Calculated properties

| Formula | Symmetry | Method | Result |
|---|---|---|---|
| Lu8AsP3Sb4 | I4/mmm | PET-OMat-S (machine-learned potential) | unit cell volume 804.7 Å³; number of formula units Z 2 |
| Cs2AuN3 | P4/mmm | r2SCAN | unit cell volume (6 atoms) 170.0 Å³; volume per atom 28.34 Å³ |
| tetragonal AcBiO2Te | I4mm | r2SCAN+rVV10 | unit cell volume 220.8 Å³; number of formula units Z 2 |
| orthorhombic BP | Fmm2 | GFN1-xTB (tight binding) | unit cell volume (8 atoms) 128.4 Å³ |